DFT results

Compound & Space group & Method & Remark & Result \\
\hline
rhombohedral As$_2$NbSc & #160 & hybrid DFT (HSE06) & - & calculated bandgap 0.00 eV \\
tetragonal MoO$_5$V & #85 & B3LYP & - & E$_f$ -2.43 eV/atom \\
tetragonal CuFeP & #129 & SevenNet-l3i5 (machine-learned potential) & - & C11 177.9 GPa; C12 59.27 GPa; C13 89.44 GPa; C33 217.7 GPa; C44 -33.67 GPa \\
orthorhombic ordered Sc$_{0.25}$In$_{0.5}$Ga$_{0.25}$N & #65 & DFT (r2SCAN) & doubtful & orientationally averaged effective hole mass (harmonic average) 0.471 m_e \\